{"compound": "Y3Zn3Si2", "space_group": "Cmcm, no. 63", "method": "r²SCAN", "wavelength of the reflectance dip [nm]": 400, "reflectance at the dip minimum [%]": 36}
{"compound": "LaPtCu", "space_group": "P-6m2, no. 187", "method": "r²SCAN", "wavelength of the reflectance dip [nm]": 670, "reflectance at the dip minimum [%]": 45}
{"compound": "Sr2MgZnBi4", "space_group": "I-4m2, no. 119", "method": "r2SCAN+rVV10", "wavelength of the reflectance dip [nm]": 690, "reflectance at the dip minimum [%]": 26}
{"compound": "Al3C", "space_group": "R-3m, no. 166", "method": "r²SCAN", "wavelength of the reflectance dip [nm]": 420, "reflectance at the dip minimum [%]": 58}
{"compound": "Ti6RhP2", "space_group": "P-62m, no. 189", "method": "r²SCAN", "wavelength of the reflectance dip [nm]": 430, "reflectance at the dip minimum [%]": 49}
{"compound": "Ca2ScIr4Ge3", "space_group": "P-4m2, no. 115", "method": "r²SCAN", "wavelength of the reflectance dip [nm]": 490, "reflectance at the dip minimum [%]": 42}
{"compound": "Cu6InGe", "space_group": "P-6m2, no. 187", "method": "r²SCAN", "wavelength of the reflectance dip [nm]": 390, "reflectance at the dip minimum [%]": 41}
{"compound": "Nb7B6C3", "space_group": "Cmmm", "method": "r²SCAN", "wavelength of the reflectance dip [nm]": 740, "reflectance at the dip minimum [%]": 54}
{"compound": "MoAgZn2", "space_group": "P4/mmm, no. 123", "method": "r²SCAN", "wavelength of the reflectance dip [nm]": 580, "reflectance at the dip minimum [%]": 54}
{"compound": "La3Au4Al4", "space_group": "Immm, no. 71", "method": "r²SCAN", "wavelength of the reflectance dip [nm]": 550, "reflectance at the dip minimum [%]": 47}
{"compound": "ScHfFeRu", "space_group": "F-43m, no. 216", "method": "r²SCAN", "wavelength of the reflectance dip [nm]": 480, "reflectance at the dip minimum [%]": 45}
{"compound": "MgAg2Zn", "space_group": "P4/mmm, no. 123", "method": "r²SCAN", "wavelength of the reflectance dip [nm]": 440, "reflectance at the dip minimum [%]": 66}